{"compound": "monoclinic Cu5Rh2", "space_group": "C2/c, No. 15", "method": "r2SCAN", "worst-axis resistivity scaling figure of merit ρ0 × λ [×10⁻¹⁶ Ω m²]": 18.6}
{"compound": "SrNiGe2", "space_group": "R-3m", "method": "r2SCAN", "300 K lattice-scattering resistivity in the basal plane [micro-ohm cm]": 14.94, "phonon contribution to the c-axis resistivity at 300 K [micro-ohm cm]": 31.80, "total EPC strength λ": 0.322, "electronic MFP λe (T = 300 K) [nm]": 9.935}
{"compound": "orthorhombic Cu2SiTe3", "space_group": "Cmc21, No. 36", "method": "HSE06", "calculated bandgap [eV]": 0.87}
{"compound": "Cs2RbInCl6", "space_group": "Pmmn", "method": "r2SCAN+rVV10", "cesium electric field gradient (Vzz) [×10²¹ V/m²]": 3.02, "η of the EFG at Cs": 0.40, "absolute value of eQV_zz/h at the cesium nucleus [MHz]": 0.251, "maximum cesium nuclear quadrupole resonance (NQR) frequency [MHz]": 0.053, "rubidium electric field gradient (Vzz) [×10²¹ V/m²]": -1.79, "η of the EFG at Rb": 0.99}
{"compound": "triclinic C30H12O4", "space_group": "P-1, No. 2", "method": "HSE06+D3(BJ)", "remark": "doubtful", "CBM effective mass [m0]": 2.89}
{"compound": "orthorhombic AlZr2Sc3", "space_group": "Cmmm, No. 65", "method": "r2SCAN", "free-carrier plasma frequency [eV]": 2.56, "square root of the mean-square Fermi velocity [×10⁵ m/s]": 2.70, "ρ0λ product [×10⁻¹⁶ Ω m²]": 21.8, "ωp,min [eV]": 2.32, "largest intraband plasma frequency [eV]": 2.67, "best-axis ρλ [×10⁻¹⁶ Ω m²]": 20.3}
{"compound": "tetragonal GaRh2CaSi", "space_group": "P4/nmm, No. 129", "method": "r2SCAN", "Ca 3d PDOS at EF (states/eV/Ca atom)": 0.21, "Rh 4d PDOS at EF (states/eV/Rh atom)": 0.31, "Ga 4s PDOS at EF (states/eV/Ga atom)": 0.058, "Ga 4p PDOS at EF (states/eV/Ga atom)": 0.38, "Si 3p PDOS at EF (states/eV/Si atom)": 0.21}
{"compound": "(100) cubic Bi4Au3Nd3 surface", "space_group": "I-43d, No. 220", "system": "half a plane of Nd2Au2 termination above 2 Bi", "method": "r2SCAN+rVV10", "outward relaxation of surface Nd atoms relative to the slab center [Å]": -0.46, "outward relaxation of surface Au atoms relative to the slab center [Å]": -0.62}
{"compound": "MgHgTe2", "space_group": "P-4m2", "system": "+1% biaxial strain in the (001) plane", "method": "BLYP", "calculated direct gap Eg,dir [eV]": 0.492}
{"compound": "orthorhombic Ga4NiMnSc2", "space_group": "Amm2, No. 38", "method": "r2SCAN", "volume dependence of the magnetic moment, ∂ln m/∂ln V": 0.76, "inverse volume compressibility [GPa]": 103}
{"compound": "monoclinic Co2TiHfSb2", "space_group": "Pm, No. 6", "method": "r2SCAN", "modulus of elasticity in shear [GPa]": 87.3, "Young's modulus [GPa]": 220, "Poisson's ratio": 0.26, "crystal density [g cm⁻³]": 9.29, "inverse volume compressibility [GPa]": 153, "universal anisotropy index A^U": 0.12}
{"compound": "rhombohedral ordered Cd0.5Zn0.5Te", "space_group": "R3m, No. 160", "method": "r2SCAN+rVV10", "in-plane electron effective mass m*ab [m0]": 0.11, "electron effective mass along c [m0]": 0.13}
{"compound": "SrMnCl6", "space_group": "C2/c", "method": "HSE06", "maximum absolute local magnetic moment on Mn (atomic-sphere integration) [μ_B]": 3.16}
{"compound": "monoclinic Be3K4O5", "space_group": "C2/c, No. 15", "method": "r2SCAN", "⟨V_Bader⟩(K) [Å3]": 19.3, "⟨V_Bader⟩(Be) [Å3]": 1.6, "⟨V_Bader⟩(O) [Å3]": 18.7}
{"compound": "trigonal CuAgIr3Ru5", "space_group": "P3m1, No. 156", "method": "PBEsol", "length of lattice vector a [Å]": 2.696, "c lattice constant [Å]": 21.89}
{"compound": "rhombohedral SnMn4S8", "space_group": "R-3m, No. 166", "method": "r2SCAN", "saturation magnetization [T]": 0.61, "degree of spin polarisation at the Fermi energy [%]": 96}